| compound | symmetry | system | method | remark | result |
|---|---|---|---|---|---|
| Rb2CuTaTe2Se2 | #43 | - | r2SCAN+rVV10 | - | net magnetic moment μ 0.00 μB per atom |
| Sr2Ge2Si | #63 | - | DFT-r2SCAN | - | density 4.47 g/cc; decomposition energy (negative if stable) 49 meV/atom; atomisation energy per atom 3.74 eV/atom; DOS at the Fermi level 0.43 per eV per atom |
| Rb2ThI4Cl2 | C2/m | - | r2SCAN+rVV10 | - | Vzz at the Cl nucleus 2.40 ×10²¹ V/m²; ηQ(Cl) 0.84; abs(CQ) for Cl 4.75 MHz; maximum chlorine nuclear quadrupole resonance (NQR) frequency 2.64 MHz |
| CdTe | - | Sb hopping between interstitial positions, +1 charge state | DFT-r2SCAN | The search reached its limit of time before it had tried every likely hop, so a lower path is likelier than usual | 3D migration energy barrier Em 0.55 eV |
| ScIr2PdB | #123 | - | DFT-r2SCAN | - | elastic constant C11 432 GPa; elastic constant C12 161 GPa; elastic constant C13 115 GPa; elastic constant C33 382 GPa; elastic constant C44 49.7 GPa; elastic constant C66 114 GPa |
| FeRh2Ir | Cm | - | DFT-r2SCAN | - | heat of formation -0.10 eV/atom |
| CsAu(SeO4)2 | #12 | - | r2SCAN shifted to the HSE06 gap | - | zero-frequency electronic refractive index 1.84; ε_inf 3.38; n at 589 nm 1.89; birefringence Δn at long wavelengths 0.219; birefringence at 589 nm 0.260; νd 21 |
| Mg3BN3 | #123 | - | DFT-r2SCAN | - | phonon free energy at 50 K 87 meV/atom; phonon free energy at 100 K 86 meV/atom; phonon free energy at 200 K 80 meV/atom; phonon free energy at 298 K 68 meV/atom; phonon free energy at 600 K -2 meV/atom; phonon free energy at 1000 K -147 meV/atom |